Simulation summary

* monoclinic Ba2TiOF6 in Cc, No. 9: DFT (r2SCAN) mean longitudinal polar phonon 48 meV
* orthorhombic Na2AgAs in Cmcm, No. 63: DFT (r2SCAN) mean longitudinal polar phonon 21 meV
* monoclinic RbBS3 in P2_1/c, No. 14: DFT (r2SCAN) mean longitudinal polar phonon 15 meV
* rhombohedral ScAlCO in R-3m, No. 166: DFT (r2SCAN) mean longitudinal polar phonon 77 meV
* rhombohedral Sb2TeSe2 in R3m, No. 160: r2SCAN+rVV10 and r2SCAN mean longitudinal polar phonon 18 meV
* tetragonal Ca3MgTe4 in P4/mmm, No. 123: r2SCAN+rVV10 and r2SCAN mean longitudinal polar phonon 17 meV
* rhombohedral CaBiO3 in R3, No. 146: DFT (r2SCAN) mean longitudinal polar phonon 56 meV
* monoclinic Ag2Al2Te3Se in C2, No. 5: r2SCAN+rVV10 and r2SCAN mean longitudinal polar phonon 30 meV
* trigonal SrAg2Se2 in P-3m1, No. 164: r2SCAN+rVV10 and r2SCAN mean longitudinal polar phonon 21 meV
* rhombohedral GaAlSb2 in R3m, No. 160: r2SCAN+rVV10 and r2SCAN mean longitudinal polar phonon 33 meV
* monoclinic Ag2B2SeS3 in C2, No. 5: DFT (r2SCAN) mean longitudinal polar phonon 36 meV
* orthorhombic Sr2ZnZrS5 in Cmc2_1, No. 36: DFT (r2SCAN) mean longitudinal polar phonon 30 meV
* monoclinic Ba2CaAl2As4 in C2/m, No. 12: r2SCAN+rVV10 and r2SCAN mean longitudinal polar phonon 24 meV
* MgP4 in P21/c: DFT (r2SCAN) mean longitudinal polar phonon 29 meV
* tetragonal BaSr3Bi2O in I4mm, No. 107: r2SCAN+rVV10 and r2SCAN mean longitudinal polar phonon 22 meV
* Mo2SeS3 in P-6m2: r2SCAN+rVV10 and r2SCAN mean longitudinal polar phonon 41 meV